tetragonal Sc2CuSi2 (space group P4/mbm) by DFT-r2SCAN -> conventional cell volume (Z = 2) 165.5 Å³
hexagonal Fe3Al (space group P6_3/mmc) by DFT-r2SCAN -> cell volume V 98.00 Å³, number of formula units Z 2, volume per atom 12.25 Å³
monoclinic MgIn2Se2Te2 (space group C2) by SCAN -> cell volume 450.3 Å³, number of atoms in the cell 14
orthorhombic Zn(NH3)CN2 (space group Fdd2) by r2SCAN+rVV10 -> cell volume V (Z = 16) 1344 Å³
tetragonal AgCuAl2Te4 (space group I-42m) by SOGGA -> unit-cell volume 448.2 Å³, number of atoms in the cell 16
tetragonal PtBi2 (space group I4/mmm) by PBE+D3(BJ) -> conventional cell volume 145.4 Å³, number of atoms in the cell 6, volume per atom 24.24 Å³
SrSc2O4 (space group Fd-3m) by MS1 -> volume of the unit cell 809.6 Å³, number of atoms in the cell 56
orthorhombic HfVO4 (space group Cmmm) by DFT-PBE -> unit-cell volume 136.6 Å³, number of atoms in the cell 12, volume per atom 11.38 Å³
cubic NbNi2Zn (space group Fm-3m) by DFT-r2SCAN -> unit cell volume (Z = 4) 206.6 Å³
CuCoTiO4 (space group Imma) by DFT-PBEsol -> unit cell volume 275.8 Å³, number of formula units Z 4
Mo3Se5Te (space group Cm) by rev-vdW-DF2 -> unit cell volume 386.3 Å³, number of atoms in the cell 18
NaLiS (space group P4/nmm) by DFT-HSE06 -> unit cell volume (6 atoms) 104.6 Å³
rhombohedral TiW2Si2C5 (space group R3m) by vdW-DF2 -> unit cell volume (hexagonal axes, 30 atoms) 382.0 Å³
rhombohedral InB2P3 (space group R3) by DFT-PBE -> conventional cell volume (hexagonal axes) 582.8 Å³, number of atoms in the cell 36
Sc6Mn3Ni7Ga2 (space group C2/m) by DFT-r2SCAN -> unit cell volume (36 atoms) 526.3 Å³
orthorhombic MnFeCo20Ni2 (space group Amm2) by DFT-PBEsol (remark: doubtful) -> cell volume 497.9 Å³, number of atoms in the cell 48, volume per atom 10.37 Å³
hexagonal Nb4ZnC3 (space group P6_3/mmc) by DFT-r2SCAN -> cell volume 205.9 Å³, number of atoms in the cell 16
ScPb2AsO6 (space group Fm-3m) by DFT-PBEsol -> unit cell volume 482.4 Å³, number of atoms in the cell 40
La2Ni2In (space group P4/mbm) by DFT-r2SCAN -> unit cell volume (Z = 2) 225.0 Å³
K4PbO4 (space group P-1) by DFT-PBE -> volume of the unit cell 406.3 Å³, number of atoms in the cell 18
CaInSnH (space group P3m1) by DFT-r2SCAN -> unit-cell volume 92.15 Å³, number of formula units Z 1, volume per atom 23.04 Å³
CdAg (space group Pm-3m) by DFT-PBEsol -> conventional cell volume 36.30 Å³, number of formula units Z 1
cubic Pd2Sc2O7 (space group Fd-3m) by DFT-r2SCAN -> cell volume 943.4 Å³, number of atoms in the cell 88
trigonal Cr6O (space group P-31m) by GAM -> cell volume 76.89 Å³, number of atoms in the cell 7, volume per atom 10.98 Å³
monoclinic Na2In2GeS6 (space group Cc) by HSE06+D3 -> unit-cell volume 1053 Å³, number of atoms in the cell 44
CaTi2S4 (space group C2/m) by DFT-PBEsol -> unit cell volume (14 atoms) 272.7 Å³
Zr2WSi2 (space group P4/mbm) by PET-OMat-S (machine-learned potential) -> cell volume V (Z = 2) 171.1 Å³
orthorhombic NiHfF7 (space group P2_12_12_1) by r2SCAN+rVV10 -> unit cell volume (Z = 4) 428.8 Å³
monoclinic CH7N9 (space group P2_1/c) by r2SCAN+rVV10 -> unit cell volume (68 atoms) 618.1 Å³
monoclinic InAl3As4 (space group P2/c) by DFT-PBEsol -> conventional cell volume 308.8 Å³, number of formula units Z 2
tetragonal CoWCl7 (space group P4_2/mmc) by r2SCAN+rVV10 -> unit cell volume (18 atoms) 476.5 Å³
monoclinic MgCdZn2Sb4 (space group P2_1) by DFT-r2SCAN -> unit cell volume (16 atoms) 426.4 Å³, volume per atom 26.65 Å³